According to HSE06, Ag2NiF6 (P21/c) has a theoretical min. direct gap of 1.50 eV.
According to HSE06, Ba2HfSe4 (No. 11) has a theoretical min. direct gap of 2.89 eV, a theoretical Eg (with SOC) of 2.87 eV and a theoretical direct band gap with SOC of 2.87 eV.
At the HSE06 level, rhombohedral GaF3 shows a theoretical min. direct gap of 7.81 eV. Experiment gives it a band gap of 9.6 eV (rhombohedral).